DFT results

ScHf3Zn8 (P3m1, No. 156) by r²SCAN → Sc 3d partial density of states at the Fermi level per eV per Sc atom 1.48, Hf 5d partial density of states at the Fermi level per eV per Hf atom 1.33, Zn 3d partial density of states at the Fermi level per eV per Zn atom 0.019
Ta2FeCoRh2Zn2 (P-4m2, No. 115) by r²SCAN → Ta 5d partial density of states at the Fermi level per eV per Ta atom 0.40, Fe 3d partial density of states at the Fermi level per eV per Fe atom 0.90, Co 3d partial density of states at the Fermi level per eV per Co atom 0.22, Rh 4d partial density of states at the Fermi level per eV per Rh atom 0.32, Zn 3d partial density of states at the Fermi level per eV per Zn atom 0.010
Sc4SnSbN (Cmcm, No. 63) by r²SCAN → Sc 3d partial density of states at the Fermi level per eV per Sc atom 0.71, Sn 5s partial density of states at the Fermi level per eV per Sn atom 0.006, Sn 5p partial density of states at the Fermi level per eV per Sn atom 0.11, Sb 5s partial density of states at the Fermi level per eV per Sb atom 0.006, Sb 5p partial density of states at the Fermi level per eV per Sb atom 0.064, N 2p partial density of states at the Fermi level per eV per N atom 0.031
SrPdAl (Pbcm, No. 57) by r²SCAN → Sr 4d partial density of states at the Fermi level per eV per Sr atom 0.43, Pd 4d partial density of states at the Fermi level per eV per Pd atom 0.12, Al 3p partial density of states at the Fermi level per eV per Al atom 0.42